BaLaAuTeSe2 in Cmcm by HSE06 + SOC → undoped Seebeck coefficient at 900 K in the density-of-states scattering model 175 μV K⁻¹
Nb₂Ru₃Sn₂ in R3m by r²SCAN + SOC (remark: The undoped crystal's own electrons and holes change the coefficient by 10 μV/K or more up to 10¹⁸ per cm³ at 300 K, up to 10¹⁹ at 600 K and up to 10²⁰ at 900 K, and the second set's often at heavier doping and lower temperature too. Those values, of which some even have their sign reversed, hang on the gap, and on giving electrons and holes the same relaxation time. HSE06 gives these bands a gap of 0.69 eV) → undoped Seebeck coefficient at room temperature in the density-of-states scattering model -394 μV K⁻¹, undoped Seebeck coefficient at 600 K in the density-of-states scattering model -242 μV K⁻¹, undoped Seebeck coefficient at 900 K in the density-of-states scattering model -174 μV K⁻¹
Rh2O3 in Pbcn by r²SCAN + SOC (remark: The undoped crystal's own electrons and holes change the coefficient by 10 μV/K or more up to 10¹⁸ per cm³ at 600 K and up to 10¹⁹ at 900 K, and the second set's often at heavier doping and lower temperature too. Those values, of which some even have their sign reversed, hang on the gap, and on giving electrons and holes the same relaxation time. r2SCAN usually makes a gap too narrow. HSE06 gives these bands a gap of 2.53 eV) → undoped Seebeck coefficient at 600 K in the density-of-states scattering model -733 μV K⁻¹, undoped Seebeck coefficient at 900 K in the density-of-states scattering model -515 μV K⁻¹
Ge₂TeS in P2₁/m by HSE06 + SOC → undoped Seebeck coefficient at 600 K in the density-of-states scattering model 251 μV K⁻¹, undoped Seebeck coefficient at 900 K in the density-of-states scattering model 116 μV K⁻¹
BaMg2Bi2 in P-3m1 by HSE06 + SOC → undoped Seebeck coefficient at room temperature in the density-of-states scattering model -563 μV K⁻¹
Y4C7 in P21/c by r²SCAN + SOC (remark: The undoped crystal's own electrons and holes change the coefficient by 10 μV/K or more up to 10¹⁹ per cm³ at 900 K, and the second set's often at heavier doping and lower temperature too. Those values hang on the gap, and on giving electrons and holes the same relaxation time. r2SCAN usually makes a gap too narrow. HSE06 gives these bands a gap of 1.19 eV) → undoped Seebeck coefficient at 600 K in the density-of-states scattering model 394 μV K⁻¹, undoped Seebeck coefficient at 900 K in the density-of-states scattering model 167 μV K⁻¹
AgIrS₂ in P2₁/m by r²SCAN + SOC (remark: The undoped crystal's own electrons and holes change the coefficient by 10 μV/K or more up to 10¹⁸ per cm³ at 900 K, and the second set's often at heavier doping and lower temperature too. Those values hang on the gap, and on giving electrons and holes the same relaxation time. r2SCAN usually makes a gap too narrow. HSE06 gives these bands a gap of 1.82 eV) → undoped Seebeck coefficient at 600 K in the density-of-states scattering model -757 μV K⁻¹, undoped Seebeck coefficient at 900 K in the density-of-states scattering model -522 μV K⁻¹
cadmium stannate in Pbam by r²SCAN + SOC (remark: The undoped crystal's own electrons and holes change the coefficient by 10 μV/K or more up to 10¹⁸ per cm³ at 900 K, and the second set's often at heavier doping and lower temperature too. Those values hang on the gap, and on giving electrons and holes the same relaxation time. r2SCAN usually makes a gap too narrow. HSE06 gives these bands a gap of 2.05 eV) → undoped Seebeck coefficient at 900 K in the density-of-states scattering model -549 μV K⁻¹
Ca₂Ir₂Si in C2/c by HSE06 + SOC → undoped Seebeck coefficient at room temperature in the density-of-states scattering model -8 μV K⁻¹, undoped Seebeck coefficient at 600 K in the density-of-states scattering model -5 μV K⁻¹, undoped Seebeck coefficient at 900 K in the density-of-states scattering model -1 μV K⁻¹
wurtzite zinc telluride in P6₃mc by r²SCAN + SOC → undoped Seebeck coefficient at 900 K in the density-of-states scattering model -847 μV K⁻¹
CsLaZnTe3 in Cmcm by r²SCAN + SOC → undoped Seebeck coefficient at 900 K in the density-of-states scattering model -429 μV K⁻¹
Ag₂ZnSnTe₂S₂ in Fmm2 by HSE06 + SOC → undoped Seebeck coefficient at room temperature in the density-of-states scattering model -416 μV K⁻¹, undoped Seebeck coefficient at 600 K in the density-of-states scattering model -203 μV K⁻¹, undoped Seebeck coefficient at 900 K in the density-of-states scattering model -133 μV K⁻¹